At the r2SCAN level, Sc4GaN2S (space group #187) shows an ε2 at 3 eV excluding the intraband (Drude) term of 6.7 and an ε2 at 5 eV excluding the intraband (Drude) term of 7.9.

According to r2SCAN+rVV10, CsDy2Ag3Te5 (space group #63) has an average Bader volume of Cs of 36.7 Å^3, an average Bader volume of Ag of 22.9 Å^3, an average Bader volume of Dy of 17.8 Å^3 and an average Bader volume of Te of 39.5 Å^3.

According to HSE06 + SOC, p-type transport in Ga2GeTe (space group #122) has a Seebeck coefficient S at T = 600 K and doping concentration 1e+18 cm⁻³ of 513 μV/K, a Seebeck coefficient S at T = 600 K and doping concentration 1e+19 cm⁻³ of 321 μV/K, a Seebeck coefficient S at T = 600 K and doping concentration 1e+20 cm⁻³ of 158 μV/K and a Seebeck coefficient S at T = 600 K and doping concentration 1e+21 cm⁻³ of 64 μV/K.

According to r2SCAN, W5MoN6 (space group #156) (biaxially strained by -2% in the (0001) plane) has a volume per atom of 11.4 Å^3/atom.

At the r2SCAN shifted to the HSE06 gap level, Li2MnRhO6 (space group #5) shows a theoretical E_onset − Eg of 0.23 eV, a direct-transition absorption onset at α = 10 × 10⁴ cm⁻¹ of 1.69 eV, a direct absorption coefficient at 589 nm of 52 per μm and a limiting efficiency of a 0.5-micrometre-thick solar cell based on the direct absorption spectrum of 24.9 %.

At the r2SCAN with HSE06 band edges level, the magnesium vacancy (VMg) in ordered MgSn0.5Ge0.5N2 (space group #31) shows a zero-phonon line (ZPL) for electron capture at q = +2 of 1.62 eV, a lattice reorganization energy λ (e⁻ capture, initial q = +2) of 0.39 eV, a luminescence band maximum for radiative capture of an electron by the defect with charge +2 of 1.23 eV and an emission FWHM at 300 K for electron capture in charge state +2 of 0.43 eV.

At the r2SCAN+rVV10 level, a-Si25.7Zr7.7O66.7 (remark: a learned potential made the glass) shows an optical relative permittivity ε_opt of 2.58 and an εs of 6.15.

At the r2SCAN level, MgRhZn2O6 (space group #146) (under 5 GPa pressure) shows a volume per atom of 10.0 Å^3/atom.

At the r2SCAN+U level, Na2SrCoO4 (space group #82) shows an E above hull of 54 meV atom⁻¹ and a D_calc of 3.99 g/cm³.

At the r2SCAN level, YRhGa4 (space group #51) shows an electric field gradient Vzz at Y of 5.10 ×10²¹ V/m², an asymmetry parameter η of the Y EFG tensor of 0.65, an electric field gradient Vzz at Rh of -3.31 ×10²¹ V/m² and an asymmetry parameter η of the Rh EFG tensor of 0.52.

At the PET-MAD-S 1.6 (machine-learned potential) level, TaNb2Si3C6 (space group #156) shows a bulk modulus K of 203 GPa.

According to r2SCAN+rVV10 with HSE06 band edges, P21/m V2O5(001) on Fm-3m HfO2(111) has a valence band discontinuity ΔEv (positive if higher in V2O5) of -1.80 eV and a conduction band discontinuity ΔEc (positive if higher in V2O5) of -4.40 eV.

At the r2SCAN level, Y4InSnC2 (space group #187) shows a theoretical band gap of 0.00 eV.

At the r2SCAN level, HoPtAl (space group #62) shows an electric field gradient Vzz at Al of -1.17 ×10²¹ V/m², an asymmetry parameter η of the Al EFG tensor of 0.73, an unsigned quadrupole coupling constant (QCC) of Al of 4.16 MHz and a position of the highest-frequency peak in the aluminum NQR spectrum of 1.15 MHz.

According to r2SCAN, FeIr5 (space group #38) has an intraband plasma frequency of 5.34 eV, a Fermi velocity vF (rms) of 4.05 ×10⁵ m/s, a product of electrical resistivity ρ and carrier mean free path λ of 7.84 ×10⁻¹⁶ Ω m², a minimum plasma energy ħω_p of 3.83 eV, a highest plasma frequency ωp in any direction of 6.65 eV and a figure of merit ρλ along the optimal transport axis of 5.59 ×10⁻¹⁶ Ω m².

According to PBEsol, Ta2AsTe2 (space group #166) has a bulk modulus K of 38 GPa.

At the r2SCAN level, K4PoO4 (space group P-1) shows a formation enthalpy of -1.42 eV/atom.

According to r2SCAN, PdPt6In (space group P4/mmm) has a real part of the dielectric constant at a wavelength of 633 nm of -15 and an imaginary part of the dielectric function at 633 nm of 21.

At the r2SCAN+rVV10 level, CsNaTiS3 (space group #15) shows an energy separation between the two highest valence bands of 0.00 eV.

At the r2SCAN+rVV10 with HSE06 band edges level, a hydrogen interstitial (H_i) in luzonite-type In0.75Ga0.25As (space group #215) (at the allowed chemical potentials that minimize its formation energy) shows a defect formation energy of the +1 charge state for EF at the valence band edge of 1.26 eV, a defect formation energy of the 0 charge state for EF at the valence band edge of 1.84 eV and a defect formation energy of the -1 charge state for EF at the valence band edge of 2.80 eV.

According to r2SCAN, Co7As4 (space group Amm2) has a formation enthalpy of 0.00 eV/atom.

According to r2SCAN+rVV10, Sn2Te5 (space group C2/m) has an E above hull of 74 meV atom⁻¹, a cohesive energy Ec of 2.87 eV/atom, a D_calc of 5.93 g/cm³ and a heat of formation with spin-orbit effects included of -0.087 eV/atom.

According to r2SCAN+rVV10, CdSbP (space group #5) has a net spin moment of 0.00 μB/atom.

According to r2SCAN, Y2ScRhGa3Si2 (space group #38) has an intraband plasma frequency of 2.82 eV, a Fermi velocity vF (rms) of 4.83 ×10⁵ m/s, a product of electrical resistivity ρ and carrier mean free path λ of 31.1 ×10⁻¹⁶ Ω m², a minimum plasma energy ħω_p of 2.66 eV, a highest plasma frequency ωp in any direction of 3.09 eV and a figure of merit ρλ along the optimal transport axis of 23.4 ×10⁻¹⁶ Ω m².